Computed values

With PET-OMat-S (machine-learned potential), we obtain for trigonal lanthanum oxyselenide (P-3m1) a unit cell volume of 104.6 Å³, a number of formula units Z of 1 and a volume per atom of 20.91 Å³.

Calculations on Fe4Pd5Cu (P4/mmm) with r²SCAN yield a unit cell volume (Z = 1) of 136.3 Å³.

Calculations on trigonal S3SeW2 (P3m1) with rev-vdW-DF2 yield a unit cell volume of 111.6 Å³, a number of formula units Z of 1 and a volume per atom of 18.60 Å³.

With r²SCAN, we obtain for orthorhombic Ag8F48PoTa7 (Cmmm) a unit cell volume (128 atoms) of 1885 Å³.

With GGA-PBEsol, we obtain for orthorhombic Ge4HfTi6Zr (Amm2) a unit cell volume (24 atoms) of 398.7 Å³.

Calculations on silver perrhenate scheelite with GGA-PBE yield a unit cell volume (Z = 4) of 361.4 Å³.

Calculations on monoclinic Hf4S5Se2Te (Cm) with optB88-vdW yield a cell volume V of 585.7 Å³ and a number of formula units Z of 2.

Calculations on monoclinic InSbSe5Si (Pc) with r2SCAN+rVV10 yield a volume of the conventional unit cell (64 atoms) of 1750 Å³.

With LDA, we obtain for zinc-blende iron mononitride (remark: doubtful) a unit cell volume (Z = 4) of 71.08 Å³.

Calculations on tetragonal CaGaP (P4/nmm) with SevenNet-l3i5 (machine-learned potential) yield a unit-cell volume (6 atoms) of 138.6 Å³.

With MACE-MPA-0 (machine-learned potential), we obtain for orthorhombic S6TiZr2 (Immm) (remark: doubtful: it relaxed to a cell whose proportions differ from the given one's by over 8%) a unit-cell volume of 349.5 Å³ and a number of atoms in the cell of 18.

With PET-OMAD-S (machine-learned potential), we obtain for tetragonal CdMgSe2 (I-42d) a unit cell volume of 434.0 Å³ and a number of formula units Z of 4.

With GGA-PBEsol, we obtain for cubic chromium (Im-3m) a volume of the unit cell (2 atoms) of 22.33 Å³.

Calculations on cubic BiNa2NbO6 (Fm-3m) with GGA-PBEsol yield a unit cell volume of 521.2 Å³, a number of formula units Z of 4 and a volume per atom of 13.03 Å³.

With EAM (force field), we obtain for omega-tantalum a unit-cell volume of 52.28 Å³, a number of atoms in the cell of 3 and a volume per atom of 17.43 Å³.

Calculations on hexagonal C4SiSn3 (P-6m2) with rev-vdW-DF2 yield a unit cell volume of 126.6 Å³, a number of formula units Z of 1 and a volume per atom of 15.83 Å³.